DFT results

Task: estimate the r2SCAN meta-GGA result for Zn₂BeMgTe₄ [P3m1].
Answer: cell volume V 226.7 Å³ and number of formula units Z 1

Task: estimate the PET-OMat-S (machine-learned potential) result for MgSiN₂ [R3̄m].
Answer: cell volume V (hexagonal axes) 103.1 Å³, number of atoms in the cell 12 and volume per atom 8.594 Å³

Q: What does r2SCAN meta-GGA give for PtNi4 [Immm]?
A: The cell volume V (10 atoms) is 116.5 Å³.

Task: estimate the rev-vdW-DF2 result for PtHfSe₄ [P1].
Answer: cell volume V (Z = 4) 561.9 Å³